Calculated properties

According to HISS, Ca$_2$Co$_2$BSi (space group Immm) has a lowest optical phonon at the zone centre (negative if imaginary) of 96.49 cm⁻¹.
At the DFT (r2SCAN) level, LaCo$_4$Cu (space group P$\bar{6}$m2) shows a plasma frequency of 3.97 eV, a rms Fermi velocity of 3.50 ×10⁵ m/s, a resistivity times mean free path of 13.5 ×10⁻¹⁶ Ω m², a lowest plasma frequency of 3.44 eV, a highest plasma frequency of 4.87 eV and a resistivity times mean free path along best axis of 9.98 ×10⁻¹⁶ Ω m².